Calculated properties

molybdenum trifluoride (space group Im-3, #204) by DFT (r2SCAN) → volume of the conventional unit cell (48 atoms) 874.6 Å³
ScZn2 (space group P6_3/mmc, #194) by DFT-PBEsol → volume of the conventional unit cell (12 atoms) 194.0 Å³
HfNbNO3 (space group P21) by MACE-MPA-0 (machine-learned potential) → volume of the conventional unit cell 139.1 Å³, number of formula units Z 2
rock-salt VC (space group Fm-3m) by DFT (LDA) → volume of the conventional unit cell (Z = 4) 68.48 Å³
MoFeCo3 (space group P1) by CHGNet 0.3.0 (machine-learned potential) → volume of the conventional unit cell 58.53 Å³, number of atoms in the cell 5
LaScRh (space group P4/nmm, #129) by DFT (r2SCAN) → volume of the conventional unit cell (Z = 2) 143.5 Å³
SrLaAlSiO6 (space group F-43m, #216) by hybrid DFT (HSE06) → volume of the conventional unit cell (Z = 4) 412.0 Å³
thallium niobate (space group Ima2, #46) by DFT-PBEsol → volume of the conventional unit cell (Z = 8) 602.0 Å³, volume per atom 15.05 Å³
RbTlCr2V6O16 (space group P1) by r2SCAN+U → volume of the conventional unit cell 294.6 Å³, number of atoms in the cell 26
CaVO3F (space group P21/m) by DFT (r2SCAN) → volume of the conventional unit cell 169.4 Å³, number of atoms in the cell 12
ordered Sn0.5Si0.5O2 (space group I4_1/a, #88) by DFT (LDA) → volume of the conventional unit cell 228.3 Å³, number of atoms in the cell 24
Pb3Ti2S7 (space group I4/mmm) by DFT-PBEsol → volume of the conventional unit cell 524.7 Å³, number of atoms in the cell 24
MgZn3SSe3 (space group P3m1) by optB88-vdW → volume of the conventional unit cell 189.8 Å³, number of atoms in the cell 8
Au2SiSb (space group R3m, #160) by r2SCAN-L → volume of the conventional unit cell (hexagonal axes, Z = 3) 255.1 Å³, volume per atom 21.26 Å³
Ta4As5P3 (space group P1) by MACE-MPA-0 (machine-learned potential) → volume of the conventional unit cell 207.7 Å³, number of atoms in the cell 12
CrSi2O5 (space group C2/m, #12) by r2SCAN+U → volume of the conventional unit cell 480.0 Å³, number of atoms in the cell 32